r2SCAN+rVV10 predicts that the aluminum selenide Al₂Se₅ (C2/m) has an electron affinity of the monolayer of 3.89 eV, a layer height h from lowest to highest nucleus of 3.56 Å, a bulk layer spacing d of 6.32 Å and a shortest interatomic distance between layers of 3.80 Å.
r2SCAN+rVV10 predicts that TlReOCl₄ (C2/m) has an electron affinity of the monolayer of 6.06 eV, a layer height h from lowest to highest nucleus of 3.33 Å, a bulk layer spacing d of 5.69 Å and a shortest interatomic distance between layers of 3.43 Å.
r2SCAN+U+rVV10 predicts that Li2MnBr6 (P-31m) has an electron affinity of the monolayer of 6.52 eV, a M_tot (monolayer) of 3 μB per formula unit, a layer height h from lowest to highest nucleus of 2.90 Å, a monolayer strain on release from the crystal of 0.2 %, a bulk layer spacing d of 6.21 Å and a shortest interatomic distance between layers of 3.87 Å.
r2SCAN+rVV10 predicts that PdO2 (R-3m) has an electron affinity of the monolayer of 6.15 eV, a layer height h from lowest to highest nucleus of 1.96 Å, a monolayer strain on release from the crystal of 0.0 %, a bulk layer spacing d of 4.88 Å and a shortest interatomic distance between layers of 2.92 Å.
r2SCAN+rVV10 gives Gd₂SnAt₂ (P3̄m1) an electron affinity of the monolayer of 3.98 eV, a layer height h from lowest to highest nucleus of 7.49 Å, a monolayer strain on release from the crystal of 0.0 %, a bulk layer spacing d of 10.98 Å and a shortest interatomic distance between layers of 4.32 Å.
r2SCAN+rVV10 predicts that LaSAt (R-3m) has an electron affinity of the monolayer of 3.65 eV, a layer height h from lowest to highest nucleus of 7.90 Å, a monolayer strain on release from the crystal of 0.0 %, a bulk layer spacing d of 11.24 Å and a shortest interatomic distance between layers of 4.31 Å.
r2SCAN+rVV10 gives tin monotelluride (SnTe) (Pnma) an electron affinity of the monolayer of 3.29 eV, a layer height h from lowest to highest nucleus of 3.03 Å, a bulk layer spacing d of 6.13 Å and a shortest interatomic distance between layers of 3.72 Å.
r2SCAN+rVV10 gives AcHAt₂ (R3m) an electron affinity of the monolayer of 2.68 eV, a layer height h from lowest to highest nucleus of 4.69 Å, a monolayer strain on release from the crystal of 0.0 %, a bulk layer spacing d of 8.13 Å and a shortest interatomic distance between layers of 4.28 Å.